Sb on Se's site in HfSe3 (space group P21/m) (site 2e at 0.61 0.25 0.83) was studied in DD-RSH-CAM, where its transition level above valence band (+3/+2) equals 0.10 eV, its transition level below conduction band (+3/+2) equals 0.91 eV, its transition level above valence band (+2/+1) equals 0.17 eV, its transition level below conduction band (+2/+1) equals 0.85 eV, its transition level above valence band (+1/0) equals 0.50 eV and its transition level below conduction band (+1/0) equals 0.51 eV.

Within SevenNet-l3i5 (machine-learned potential), tetragonal ZrTaCoSi2 (space group I-4m2) is found to have a shear modulus (Hill average) of 44.36 GPa, a Young's modulus (Hill average) of 122.0 GPa, an elastic constant C11 of 192.3 GPa, an elastic constant C12 of 163.4 GPa, an elastic constant C13 of 124.2 GPa and an elastic constant C33 of 252.1 GPa.

TcIr (space group P-6m2) was studied in r²SCAN, where its plasma frequency equals 7.95 eV, its rms Fermi velocity equals 6.95 ×10⁵ m/s, its resistivity times mean free path equals 5.52 ×10⁻¹⁶ Ω m², its lowest plasma frequency equals 7.80 eV, its highest plasma frequency equals 8.22 eV and its resistivity times mean free path along best axis equals 4.89 ×10⁻¹⁶ Ω m².

Within r2SCAN+rVV10, Rb3Sr2PaSe6 (space group C2/m) is found to have a mean Bader basin volume (Rb) of 29.2 Å³, a mean Bader basin volume (Sr) of 19.7 Å³, a mean Bader basin volume (Pa) of 20.2 Å³ and a mean Bader basin volume (Se) of 41.3 Å³.